DFT results

| Compound | Space group | Theory | Result |
|---|---|---|---|
| Cu2Au2Zn intermetallic | C2/m | r²SCAN | unscreened plasma frequency 8.57 eV; RMS Fermi velocity 12.0 ×10⁵ m/s; interconnect figure of merit ρλ 8.13 ×10⁻¹⁶ Ω m²; minimum plasma frequency 8.52 eV; plasma frequency along the direction where it is highest 8.62 eV; ρλ along the most favorable axis 7.78 ×10⁻¹⁶ Ω m² |
| LaYNi2Al4 intermetallic | Amm2 | r²SCAN | width of the hyperbolic region 0.00 eV; mean interband ε″ (800–2500 nm) 28 |